When Al3Sc(111) on GaPO4(01−12) (berlinite structure) is calculated with r²SCAN+rVV10 with HSE06 band edges, the electron barrier height is 1.79 eV.
We ran r²SCAN+rVV10 with HSE06 band edges on the Co$_{2}$MnSi (111)/CaF$_{2}$ (111) interface (remark: this method failed a lab check: a barrier's change between two metals on one substrate) and found that its electron barrier height is 2.66 eV and its hole barrier height is 6.83 eV.
We ran r²SCAN with hybrid band edges on the a-Si$_{0.9}$La$_{0.1}$O$_{1.67}$N$_{0.19}$/4H-SiC heterojunction (remark: a learned potential made the glass; this method failed a lab check: barrier for electrons) and found that its conduction band offset (insulator relative to the semiconductor) is 2.353 eV.
When Os(0001) on YOF(0001) (rhombohedral oxyfluoride structure) is calculated with r²SCAN+rVV10 with HSE06 band edges, the electron barrier height is 3.31 eV.
When Pt3Ga on AlGaN2(0001) is calculated with r²SCAN with HSE06 band edges (remark: this method failed its lab check), the electron barrier height is 2.36 eV and the hole barrier height is 1.82 eV.
When the HfMo$_{2}$/H-terminated diamond (001) interface is calculated with r²SCAN with HSE06 band edges (remark: this method failed its lab check), the electron barrier height is 4.18 eV and the hole barrier height is 1.11 eV.
We ran r²SCAN with HSE06 band edges on the La$_{4}$Rh$_{3}$/InAs (001) interface (remark: this method failed its lab check) and found that its electron barrier height is -0.85 eV and its hole barrier height is 1.09 eV.
When the Co$_{2}$MnSi (111)/CdCl$_{2}$ (0001) interface is calculated with r²SCAN+rVV10 with HSE06 band edges (remark: this method failed a lab check: a barrier's change between two metals on one substrate), the electron barrier height is 0.0411 eV and the hole barrier height is 4.82 eV.
We ran r²SCAN+rVV10 with HSE06 band edges on the Nb$_{2}$Se (001)/rhombohedral Al$_{2}$O$_{3}$ (01$\bar{1}$2) interface (remark: this method failed a lab check: a barrier's change between two metals on one substrate) and found that its electron barrier height is 3.51 eV and its hole barrier height is 4.68 eV.
When the TiAl (101)/Ta$_{2}$O$_{5}$ (100) interface is calculated with r²SCAN+rVV10 with HSE06 band edges (remark: this method failed a lab check: a barrier's change between two metals on one substrate), the electron barrier height is 0.42 eV and the hole barrier height is 4.27 eV.
We ran r²SCAN+rVV10 with HSE06 band edges on the Cr (100)/K$_{3}$P (0001) interface (remark: this method failed a lab check: a barrier's change between two metals on one substrate) and found that its electron barrier height is 0.46 eV and its hole barrier height is 0.42 eV.
We ran r²SCAN with HSE06 band edges on the W$_{5}$Si$_{3}$/Ga$_{2}$AsSb (001) interface (remark: this method failed its lab check) and found that its electron barrier height is 0.20 eV and its hole barrier height is 0.21 eV.
When the Nb$_{3}$B$_{4}$ (001)/4H SiC (10$\bar{1}$0) interface is calculated with r²SCAN+rVV10 with HSE06 band edges (remark: this method failed a lab check: a barrier's change between two metals on one substrate), the electron barrier height is 1.58 eV and the hole barrier height is 1.56 eV.
When the NbAs (001)/InGaAs$_{2}$ (100) [zincblende (110)] interface is calculated with r²SCAN+rVV10 with HSE06 band edges (remark: this method failed a lab check: a barrier's change between two metals on one substrate), the electron barrier height is 0.20 eV and the hole barrier height is 0.36 eV.
When amorphous Dy0.7Ta0.3O1.54N0.17 on GaAs is calculated with r²SCAN with hybrid band edges (remark: a learned potential made the glass; this method failed its lab check; 4f levels left out), the conduction band offset (insulator relative to the semiconductor) is 1.532 eV and the valence band offset (barrier for holes) is 2.531 eV.
When the MgCu$_{2}$ (111)/BaTiF$_{6}$ (11$\bar{2}$0) interface is calculated with r²SCAN+rVV10 with HSE06 band edges (remark: this method failed a lab check: a barrier's change between two metals on one substrate), the electron barrier height is 0.50 eV and the hole barrier height is 6.14 eV.
When the a-SiO$_{0.44}$N$_{1.04}$/3C-SiC heterojunction is calculated with r²SCAN with hybrid band edges (remark: a learned potential made the glass; this method failed its lab check), the conduction band offset (insulator relative to the semiconductor) is 3.211 eV and the valence band offset (barrier for holes) is 0.356 eV.
When the NbAu$_{2}$ (10$\bar{1}$0)/PtS (112) interface is calculated with r²SCAN+rVV10 with HSE06 band edges (remark: this method failed a lab check: a barrier's change between two metals on one substrate), the electron barrier height is 0.65 eV and the hole barrier height is 0.92 eV.
When I4/mmm NbPd3(001) on Fd-3m ZnGa2O4(100) is calculated with r²SCAN+rVV10 with HSE06 band edges (remark: this method failed a lab check: a barrier's change between two metals on one substrate), the electron barrier height is 0.66 eV and the hole barrier height is 3.76 eV.
We ran r²SCAN with HSE06 band edges on the TiOs/InGaAs$_{2}$ (110) interface (remark: this method failed its lab check) and found that its electron barrier height is -0.32 eV and its hole barrier height is 0.84 eV.
We ran r²SCAN+rVV10 with HSE06 band edges on I4/mcm V5Si3(100) on P3121 Te(10-10) (remark: this method failed a lab check: a barrier's change between two metals on one substrate) and found that its electron barrier height is 0.524 eV and its hole barrier height is -0.112 eV.
We ran r²SCAN with HSE06 band edges on the ScRh/BP (001) interface (remark: this method failed its lab check) and found that its electron barrier height is 0.66 eV and its hole barrier height is 1.28 eV.
When GaSe monolayer/PdTe$_{2}$ is calculated with r²SCAN+rVV10 with HSE06 band edges (remark: this method failed a lab check: a barrier's change between two contacts, against spectra), the electron barrier height is 1.294 eV and the hole barrier height is 1.694 eV.
When the a-Tm$_{0.7}$Al$_{0.3}$O$_{0.91}$N$_{0.39}$/SiGe$_{3}$ heterojunction is calculated with r²SCAN with hybrid band edges (remark: a learned potential made the glass; this method failed its lab check; 4f levels left out), the conduction band offset (insulator relative to the semiconductor) is 2.014 eV and the valence band offset (barrier for holes) is 1.37 eV.